Simulation summary

compound	symmetry	method	remark	result
Nb3WRe	Cmcm	DFT (r2SCAN)	-	volume 16.8 Å³ per atom
Hf5AgSn3	P6_3/mcm, hexagonal	DFT (r2SCAN)	-	permittivity at 633 nm (ε2) 18
ordered Mg0.5Zn1.5Pd	P6/mmm, hexagonal	DFT (PBEsol)	without LO-TO splitting	highest zone-center phonon 289 cm⁻¹
La2InSn8	P4/mmm	DFT (r2SCAN)	-	bulk modulus 49 GPa